{"compound": "alpha-molybdenum(IV) telluride", "system": "conduction electrons", "method": "HSE06 with spin–orbit coupling", "maximum power factor divided by relaxation time at 300 K with a Seebeck coefficient magnitude of at least 100 μV/K [×10¹⁰ W/(m K² s)]": 23}